tetragonal Ba3Mn2O5Br (P4/mmm) by r2SCAN+rVV10 => net magnetic moment 0.00 μB/formula unit
Pd2Ni3 (Immm) by DFT (PBE) (remark: another spin order may be lower) => net magnetic moment 2.79 μB/formula unit
monoclinic Ba2ZrTiS6 (Cm) by r2SCAN+rVV10 => net magnetic moment 0.00 μB/formula unit
trigonal MnZrCl4 (P3m1) by r2SCAN+U+rVV10 => net magnetic moment 0.00 μB/formula unit
orthorhombic LaNiGa2 (Cmcm) by r2SCAN meta-GGA => net magnetic moment 0.00 μB/formula unit
tetragonal PdAu6In (I4/mmm) by r2SCAN meta-GGA => net magnetic moment 0.00 μB/formula unit
hexagonal BaAgZn (P-6m2) by r2SCAN meta-GGA => net magnetic moment 0.00 μB/formula unit
tetragonal Ag2S (silver sulfide) (P4_2/nnm) by r2SCAN+D4 => net magnetic moment 0.00 μB/formula unit